| crystal | space group | functional | logarithmic derivative of the magnetic moment with respect to volume | bulk modulus [GPa] |
|---|---|---|---|---|
| GdPd2Si | Pnma | r²SCAN | 0.01 | 131 |
| AlCuNiMn | F-43m, No. 216 | r²SCAN | 0.46 | 147 |
| Ag2Cl13 | P-1 | r2SCAN+rVV10 | 0.03 | 11.8 |
| Zn$_6$ZrY$_5$ | Cmmm, No. 65 | r²SCAN | 1.61 | 70.6 |
| Ir$_4$NiCa$_{15}$O$_{24}$ | P2, No. 3 | r2SCAN+U | 0.16 | 120 |
| CuMn5Te8 | F-43m | r2SCAN+rVV10 | 0.52 | 54.8 |
| Zn$_2$Ir$_2$Co$_2$TaHf | P-4m2, No. 115 | r²SCAN | 1.65 | 205 |
| TiHfSc$_2$As$_4$ | P2/m, No. 10 | r²SCAN | 4.81 | 101 |